DFT results

DFT (r2SCAN) run on PbTaSe2 in P-6m2 finished: unscreened free-electron (Drude) plasma energy = 4.04 eV, smallest principal Drude plasma energy ħω_p = 2.35 eV, energy of the lowest plasmon mode = 17.94 eV, solar absorptivity of the opaque material = 54 %, visible light transmittance of a 10 nm film = 41 %, hyperbolic bandwidth = 0.00 eV
r2SCAN+rVV10 run on ZrS3 in P21/m finished: incompressibility = 43 GPa
DFT (r2SCAN) run on Au3AsS3 in R3c, absolute temperature 300 K finished: intragranular κ_lat along the a axis (grain size 100 nm) = 0.72 W/(m·K), lattice thermal conductivity κL of an individual 100 nm crystallite along the b axis = 0.72 W/(m·K), intragrain lattice thermal conductivity along c for a grain size of 100 nm = 0.86 W/(m·K)
r2SCAN+rVV10 run on YPt3(110) [Pm-3m]/LaLuO3(100) [Pnma] interface (remark: this method failed a lab check: work of separation) finished: separation work = 2.45 J m⁻²
hybrid DFT (HSE06) run on Ca2AuCuP2 in P-6m2, +1% biaxial strain in the (10-10) plane finished: cell volume per atom = 20.1 A^3/atom
PBEsol + spin-orbit coupling run on Ir2La3B2N3 in I4/mmm finished: ħω_ph at 50% of cumulative ρ(77 K) = 15 meV
r2SCAN with HSE06 band edges run on Pb2B2O5 in P1, F_O, 1a site (0.9, 0.43, 0.41), most favorable growth conditions for the defect (remark: further charges may be stable) finished: E_form (EF at midgap) = -0.22 eV
DFT (r2SCAN) run on Hf2Sn intermetallic in P63/mmc finished: heat of formation = -0.32 eV/atom
DFT (r2SCAN) run on Pd8B2Sb in C2/m finished: total DOS at the Fermi energy calculated with SOC = 0.36 per eV per atom
r2SCAN+rVV10 run on Cu2MoSe4 (copper molybdenum selenide) in P-42m, absolute temperature 300 K finished: phonon frequency below which 50% of the heat is carried for a grain size of 100 nm = 48 cm-1, phonon frequency below which 90% of the heat is carried for a grain size of 100 nm = 100 cm-1
DFT (r2SCAN) run on B33 NiZr in Cmcm finished: incompressibility = 147 GPa
r2SCAN and r2SCAN+rVV10 run on Sr4SnS5 (strontium tin sulfide) in I4 finished: largest electro-optic tensor element rij = 11.1 pm/V, largest product of the cubed refractive index and the Pockels coefficient = 151 pm/V, maximum n³r/ε with ε along the applied field = 11.6 pm/V